With BSE on r2SCAN, we obtain for (NO)(BF4) (space group Pnma) a X-ray linear dichroism (XLD) at the nitrogen K edge of 20.87 Mb and a redshift of the first nitrogen K-edge peak from the conduction band onset by the Bethe-Salpeter equation of 9.0 eV.